Calculations on Sr₂Rh₂Zn in Immm with r2SCAN yield an elastic constant (C11) of 112 GPa, an elastic constant (C12) of 74.3 GPa, an elastic constant (C13) of 32.3 GPa, an elastic constant (C22) of 103 GPa, an elastic constant (C23) of 40.6 GPa and an elastic constant (C33) of 102 GPa.

Calculations on La₂Cu₂As₃O in P2₁/m with r2SCAN (remark: metallic, and in good metals electrons carry most of the heat) yield a bulk over shear modulus of 2.51, a longitudinal sound speed of 4.31 km/s, a transverse sound speed of 2.20 km/s, a mean sound speed of 2.47 km/s, a Debye temperature of 272 K and a minimum lattice thermal conductivity of 0.67 W/(m K).

Calculations on a film of AlN (10-10) on AgScO₂ (01-12) with r2SCAN+rVV10 yield a work of separation of 1.32 J/m², a shortest distance across of 1.81 Å and an interface dipole of 0.295 eV.

With HISS+SOC, we obtain for AuCd₅ in P-62m a theoretical band gap of 0.0 eV.